Calculated properties

GaLi2Mn2Te5 in No. 1
functional: r2SCAN
maximum local moment m_max: 4.25 μB
magnetisation μ0M: 0.34 T
abs(P(EF)): 100 %
energetic preference for ferromagnetism over the lowest-lying alternative ordering: 31.5 meV per magnetic atom

YTa3Se6 in P6322
functional: r2SCAN
hole effective mass in the ab plane: 0.63 mₑ
mh* (∥ c): 0.41 mₑ

Nb2V3P2 in C2/m
functional: r2SCAN
Nb 4d partial density of states at the Fermi level per eV per Nb atom: 0.67
V 3d partial density of states at the Fermi level per eV per V atom: 1.19
P 3p partial density of states at the Fermi level per eV per P atom: 0.070

GeInLaS4 in No. 4, holes
functional: r2SCAN with spin–orbit coupling
Seebeck coefficient S at T = 300 K and doping concentration 1e+18 cm⁻³: 541 μV/K
Seebeck coefficient S at T = 300 K and doping concentration 1e+19 cm⁻³: 344 μV/K
Seebeck coefficient S at T = 300 K and doping concentration 1e+20 cm⁻³: 161 μV/K
Seebeck coefficient S at T = 300 K and doping concentration 1e+21 cm⁻³: 38 μV/K

SrRu2As2 in I4/mmm
functional: r2SCAN
bulk modulus B: 84 GPa

F6NO2Sb (111) surface in No. 65
functional: r2SCAN+rVV10
surface formation energy: 0.2 J m⁻²

GaPt2SbZr2 in No. 122
functional: PBEsol
remark: doubtful
average ε∞: 17.63
zero-frequency electronic refractive index (directional average): 4.199

Pb3SSe3Zn in No. 38
functional: mTASK
calculated Eg: 1.6 eV

Cl8KPb2Tl in No. 10
functional: r2SCAN+rVV10
average electron effective mass: 1.30 mₑ

O6TaTiV in No. 113
functional: HSE06
calculated Eg (direct): 2.44 eV

CuAu-ordered AlAs2In, V_As center
functional: DD-RSH-CAM
remark: further charges may be stable
transition level (+1/-1) above Ev: 1.25 eV
transition level (+1/-1) below Ec: 0.42 eV

BaGa3Pt2 in No. 63
functional: r2SCAN
bandwidth of hyperbolic dispersion: 0.00 eV
average interband contribution to Im(ε) in the 800–2500 nm range: 37

Mn2Sn in No. 194
functional: r2SCAN
interband ε2 at 3 eV: 14
interband ε2 at 5 eV: 8.8

FO3TaZn in No. 2, Ta_Zn center, under the most favorable growth conditions for the defect
functional: r2SCAN with HSE06 band edges
remark: further charges may be stable
E_form (EF at midgap): -0.76 eV

Rh3SbZn2 in No. 164
functional: HSE06
lowest Γ-point phonon frequency excluding acoustic modes (imaginary reported as negative): 114.4 1/cm

Ag2SbTe5 in P-1
functional: r2SCAN+rVV10
elastic shear modulus: 14.2 GPa
Young's modulus: 39.2 GPa
Poisson's ratio ν: 0.38
density: 7.01 g/cm^3
inverse volume compressibility: 55.4 GPa
universal anisotropy index A^U: 6.2

CsBiSe2 in R3m
functional: PBEsol
bulk modulus B: 34 GPa

Fe2MnNi5Pt2 in No. 12, Cr_Fe center, substitution level 1/6
functional: r2SCAN
mean density of states in a window of roughly ±0.4 eV centred on EF: 0.669 states/eV per atom
near-EF spin polarization: -24.00 %
total magnetic moment per cell: 41.57 μB
maximum local spin moment: 3.635 μB

AuLaZn2 in No. 38
functional: r2SCAN
real part of the relative permittivity at 633 nm: -8.0
imaginary dielectric function ε2(633 nm): 22

BaO8Si2U in No. 63, holes
functional: r2SCAN with spin–orbit coupling
remark: The holes are so heavy that they may hop rather than move in bands, which the calculation assumes
Seebeck coefficient S at T = 900 K and doping concentration 1e+18 cm⁻³: 801 μV/K
Seebeck coefficient S at T = 900 K and doping concentration 1e+19 cm⁻³: 603 μV/K
Seebeck coefficient S at T = 900 K and doping concentration 1e+20 cm⁻³: 404 μV/K
Seebeck coefficient S at T = 900 K and doping concentration 1e+21 cm⁻³: 201 μV/K

Y2FeAuC in P4/mmm
functional: r2SCAN
distance between the nearest iron and carbon atoms: 1.87 angstrom
distance between the nearest yttrium and carbon atoms: 2.49 angstrom
distance between the nearest yttrium and gold atoms: 3.11 angstrom

Hf4InRh5 in No. 123
functional: r2SCAN
CIELAB lightness: 69
CIELAB a*: 4
b*: 2
chroma C*: 4

AlAs2Ga in No. 8
functional: PBEsol+D3(BJ)
calculated Eg: 1.0 eV

La2W2O9 in P-1, Hf substituting for W (5-fold site), 1 in 4
functional: HSE06
lattice constant a: 7.085 angstrom
unit-cell parameter b: 7.492 angstrom
c-axis lattice parameter: 7.342 angstrom
doped-site bond distance d_avg, averaged over the 5 nearest neighbours: 2.019 angstrom
per-atom volume change ΔV/V0: 2.039 %

antiperovskite Mn3NPt
functional: PBEsol+DMFT
remark: not the ground state
largest screened d-shell local moment in the paramagnetic phase: 3.557 μB
maximum equal-time d-shell moment: 3.731 μB

Al2LaNi2 in No. 129
functional: r2SCAN
N(EF): 0.75 per eV per atom

Ti4VMo3C4 in R3m
functional: PET-MAD-S 1.6 (machine-learned potential)
lowest Γ-point phonon frequency excluding acoustic modes (imaginary reported as negative): 171.5 1/cm

C2GaTi4 in No. 63
functional: r2SCAN, harmonic
highest lattice vibrational frequency from the r2SCAN meta-GGA: 631 1/cm
lowest r2SCAN vibrational frequency among modes that double the unit cell (negative for an imaginary mode): 64 1/cm
r2SCAN ratio of the top to the bottom of the first phonon gap (1 if gapless): 1.31
volumetric heat capacity at 298 K in the harmonic approximation (r2SCAN): 2.52 MJ/(m³·K)

FeI4Rb2 in No. 4
functional: r2SCAN+U+rVV10 shifted to the HSE06 gap
refractive index n (λ → ∞): 1.84
electronic contribution to the dielectric constant: 3.38
refractive index at a wavelength of 589 nm: 1.89
Δn(λ → ∞): 0.017
589 nm birefringence: 0.018
constringence: 20

As2AuNSr6 in No. 14
functional: r2SCAN+rVV10
modulus of the nitrogen nuclear quadrupole coupling e²Qq/h: 0.719 MHz
highest NQR transition frequency for N: 0.684 MHz

Al2ScZn in No. 63
functional: r2SCAN
R(450 nm): 54 %
R(550 nm): 60 %
R(633 nm): 60 %
R(650 nm): 60 %

La3SbSn in No. 65
functional: r2SCAN+rVV10
Sn 5p PDOS per atom integrated over occupied states: 2.9
barycentre of the filled part of the Sn 5p band referenced to the Fermi energy: -1.50 eV
Sb 5s PDOS per atom integrated over occupied states: 1.5
barycentre of the filled part of the Sb 5s band referenced to the Fermi energy: -9.18 eV
Sb 5p PDOS per atom integrated over occupied states: 3.6
barycentre of the filled part of the Sb 5p band referenced to the Fermi energy: -2.46 eV